DFT results

Compound  Functional  Remark  n-SBH [eV]  p-SBH [eV]
monoclinic CoGe(100) on orthorhombic BeSiN2(120)  r2SCAN+rVV10 with HSE06 band edges  this method failed a lab check: a barrier's change between two metals on one substrate  3.53  2.97
cubic ScNi2(111) on hexagonal BeO(11-20)  r2SCAN+rVV10 with HSE06 band edges  this method failed a lab check: a barrier's change between two metals on one substrate  4.30  5.30